Computed values

Compound	Symmetry	System	Theory	Remark	Wavenumber of the lowest-lying optical phonon at the Brillouin zone centre (negative if imaginary) [1/cm]
BePbZn2S4	I-42m	-	B3LYP+SOC	-	70.52
Al5NP3As	Imm2	-	GGA-PBEsol	-	78.86
Ba2LaRuO6	R-3	+1.5% biaxial strain in the (0001) plane, other dimensions held	HSE	not the ground state	55.38
MgGeSe3	R-3	-	MACE-MPA-0 (machine-learned potential)	-	58.42